Simulation summary

monoclinic Ca2NiO6H6 (P21/c)
functional: r2SCAN+U
total spin moment per formula unit: 0.00 μB

tetragonal Pd6TaHf (P4/mmm)
functional: r2SCAN meta-GGA
total spin moment per formula unit: 0.00 μB